Computed values

YGe on AlAs(110) by r2SCAN meta-GGA → interfacial energy γ -0.40 J/m^2